Calculated properties

Formula & Space group & System & Functional & Remark & Result \\
\hline
tetragonal CuCd2AlS4 & I-4 & temperature: 300 & r2SCAN meta-GGA & - & lattice contribution to the c-axis thermal conductivity at room temperature from Boltzmann transport theory at the r2SCAN level 4.93 W/(m·K) \\
orthorhombic BaSrZnP2 & Cmc21 & - & r2SCAN+rVV10 and r2SCAN & - & Fröhlich α (electrons) 0.807; electron polaron stabilization energy 25 meV; electron polaron effective mass 0.41 m0; hole Fröhlich coupling constant 0.854; binding energy E_pol of a hole polaron 26 meV; m_pol (holes) 0.48 m0 \\
monoclinic VCrSi4 & P2 & - & r2SCAN meta-GGA & - & work of adhesion Wad on Al(001) (r2SCAN) 2.05 J m⁻²; wetting ratio Wad/2γ with Al(001) (r²SCAN) 0.957 \\
β-gallium oxide & C2/m & defect pair of iron on the gallium site and silicon on the gallium site & HSE06 hybrid DFT & shallow levels aren't counted & q_max (most positive stable charge) 2 e; lowest stable charge state 0 e \\
tetragonal NdCo9Si4 & I4/mcm & - & r2SCAN meta-GGA & - & nearest-neighbour spacing d(Co–Co) 2.26 Å; nearest-neighbour bond length d(Co–Si) 2.31 Å; nearest-neighbour bond length d(Nd–Co) 3.13 Å \\
SrMg2Bi2 & P-3m1 & electrons & HSE06 + SOC & - & Seebeck coefficient (1e+18 cm⁻³ doping, 600 K) -465 uV/K; Seebeck coefficient (1e+19 cm⁻³ doping, 600 K) -318 uV/K; Seebeck coefficient (1e+20 cm⁻³ doping, 600 K) -197 uV/K; Seebeck coefficient (1e+21 cm⁻³ doping, 600 K) -71 uV/K \\
tetragonal MgIr4Zn2Ga & P4/mmm & - & DFT (PBEsol) & - & lowest ω_opt(Γ) (< 0 if imaginary) 59.34 cm-1; phonon contribution to the basal-plane electrical resistivity at room temperature 6.704 micro-ohm cm; phonon-limited electrical resistivity ρc at room temperature 7.294 micro-ohm cm; electron-phonon interaction constant lambda 0.274; electron mean free path (EMFP) at room temperature 14.77 nm \\
tetragonal SrHfO3 & I4/mcm & -0.75% uniaxial strain along [110] & GLLB-SC & - & electron effective mass 0.69 m0 \\
TiSi2(010) (Cmcm) on a CrSBr(001) (Pmmn) substrate & - & - & r2SCAN+rVV10 & this method failed a lab check: work of separation & work of separation W_sep 0.965 J m⁻² \\
tetragonal RuSn2 & I4/mcm & - & DFT-LDA & - & density of electronic states g(E) within roughly 0.4 eV on either side of the Fermi level 0.657 states/eV per atom \\
tetragonal Cu2InGa3 & P-4m2 & - & r2SCAN meta-GGA & - & nearest-neighbour bond length d(Cu–Ga) 2.50 Å; nearest-neighbour bond length d(Cu–In) 2.61 Å \\
trigonal FeMoCl6 & P-31c & - & HSE06 hybrid DFT & - & size of the largest magnetic moment inside any iron atomic sphere 4.08 Bohr magnetons; size of the largest magnetic moment inside any molybdenum atomic sphere 2.06 Bohr magnetons \\